* LaY2Se4 (Cmcm): HSE06 hybrid DFT calculated band gap 0.00 eV
* Sr2GeSi (P2_1/m): r2SCAN meta-GGA absorption of a small sphere in water (400 to 700 nm) 9.5 μm²/μm³, absorption of a small sphere in water (700 to 1350 nm) 7.1 μm²/μm³
* RhAsSe (Pca2_1): r2SCAN meta-GGA electrons per atom (filled shells, Rh 4d) 8.2, band centre from the valence band top (filled shells, Rh 4d) -2.45 eV, electrons per atom (filled shells, As 4s) 1.7, band centre from the valence band top (filled shells, As 4s) -10.72 eV, electrons per atom (filled shells, As 4p) 3.2, band centre from the valence band top (filled shells, As 4p) -3.33 eV
* GdPoAt (Pmmn): r²SCAN+rVV10 shifted to the HSE06 gap refractive index at 589 nm (along a) 3.31, refractive index at 589 nm (along b) 3.71, refractive index at 589 nm (along c) 2.95
* KCoZnH6 (P312): r²SCAN shifted to the HSE06 gap onset of direct absorption at 1 per μm 4.24 eV, calculated onset above band gap 1.01 eV, onset of direct absorption at 10 per μm 5.73 eV, direct absorption at 589 nm 0.00 per μm, efficiency of an ideal solar cell 0.5 μm thick by direct absorption 0.0 %
* Li3Co3CrO8 (C2/m): r²SCAN+U shifted to the HSE06 gap refractive index at long wavelengths 2.40, electronic permittivity 5.77, refractive index at 589 nm 2.48, birefringence at long wavelengths 0.499, birefringence at 589 nm 0.367, onset of direct absorption at 1 per μm 1.83 eV
* Ag2Te2O5 (Ima2): r²SCAN+rVV10 density 6.90 g/cm³
* okayamalite (Ca2SiB2O7), O vacancy, site 8f at 0.08 0.18 0.81, in the growth that favours it most: r²SCAN with HSE06 band edges (remark: further charges may be stable) formation energy with Fermi level at valence band top (charge +2) -5.50 eV, formation energy with Fermi level at valence band top (charge +1) -1.40 eV, formation energy with Fermi level at valence band top (charge 0) 1.66 eV, formation energy with Fermi level at valence band top (charge -1) 7.84 eV, formation energy with Fermi level at valence band top (charge -2) 14.36 eV
* BaPb2As2 (R-3m): r²SCAN+rVV10 formation energy -0.70 eV per atom
* rocksalt gallium mononitride (Fm-3m), +1% uniaxial strain along [001]: r2SCAN meta-GGA lowest optical phonon at the zone centre (negative if imaginary) 210.7 cm⁻¹, mean lattice thermal conductivity at 300 K 11.29 W/(m K), lattice thermal conductivity across the c axis at 300 K 11.59 W/(m K), lattice thermal conductivity along the c axis at 300 K 10.70 W/(m K), mean lattice thermal conductivity at 300 K with a single isotope of each element 11.36 W/(m K); vs expt.: GaN (P63mc): thermal conductivity = 2 W/(cm K) (single crystal, 1e+18 carriers per cm³, in the basal plane, 298 K, n-type, laser flash); unstrained GaN (P63mc): thermal conductivity = 200 W/(m K) (along c); unstrained GaN (phase not stated): thermal conductivity = 2.1 W/(cm K) (298 K, high-quality single crystal)
* Lu2Bi2Ti3O12 (P2_1/c): r²SCAN+U volume 12.2 Å³ per atom
* La2NiP2 (P6_3/mmc): r2SCAN meta-GGA calculated band gap 0.00 eV